Simulation summary

## Li2ZnSnTe4 (I-42m, no. 121)
the study of doping limits (r2SCAN+rVV10, against HSE06's band edges) results
CBM energy minus n-type Fermi-level pinning energy: 0.24 eV
Fermi-level limit for hole doping, measured upward from the top of the valence band: 0.56 eV